PtCoO2(01-12) [R-3m]/LuVO4(100) [I41/amd]
functional: r2SCAN+rVV10 with HSE06 band edges
remark: this method failed a lab check: a barrier's change between two metals on one substrate
n-SBH: 0.914 eV
p-SBH: 3.51 eV

film of a-GeO2 on ML WS2
functional: r2SCAN with hybrid band edges
remark: a learned potential made the glass; this method failed its lab check
conduction band offset (GeO2 minus WS2): 0.341 eV
valence band offset (barrier for holes from WS2 into GeO2): 4.214 eV